{"formula": "LaCo", "sg": "P21/m", "xc": "r2SCAN", "volume of the conventional unit cell [Å³]": 92.13, "number of atoms in the cell": 4}